| formula | space group | functional | result |
|---|---|---|---|
| C1 S2 | P4_2/mnm, no. 136 | HSE06+D3 | cell volume V (Z = 2) 186.1 Å³ |
| orthorhombic FeS2 | - | PBEsol | unit cell volume (Z = 2) 78.65 Å³ |
| N2 O2 W1 Zr1 | Pc, no. 7 | PBE | cell volume V (Z = 2) 135.4 Å³ |
| Ir1 Pt8 | I4/mmm, no. 139 | PBEsol | unit-cell volume 268.7 Å³; number of formula units Z 2; volume per atom 14.93 Å³ |
| C2H12Ga2N2 | P2_1/c, no. 14 | rVV10 | cell volume V 340.9 Å³; number of formula units Z 2 |
| Fe1 Ni4 Pt2 | R-3m, no. 166 | MACE-MPA-0 (machine-learned potential) | cell volume V (hexagonal axes) 268.3 Å³; number of formula units Z 3 |
| As1 Ru6 V5 | Immm, no. 71 | r2SCAN | cell volume V 322.8 Å³; number of atoms in the cell 24 |
| omega-Ta | - | PET-MAD-S 1.6 (machine-learned potential) | unit cell volume (3 atoms) 54.71 Å³ |
| Al4 Co1 Pt1 Ru2 | P4/mmm, no. 123 | MACE-MPA-0 (machine-learned potential) | unit cell volume 106.7 Å³; number of formula units Z 1 |
| Au1 In3 O6 | C2/m, no. 12 | HSE06 | unit cell volume (Z = 2) 257.0 Å³; volume per atom 12.85 Å³ |
| Mg3 O3 S1 Zn1 | Amm2, no. 38 | PBEsol | volume of the conventional unit cell 181.6 Å³; number of formula units Z 2 |
| Al3 Si2 Zr2 | C2/m, no. 12 | r2SCAN | unit cell volume (14 atoms) 233.7 Å³ |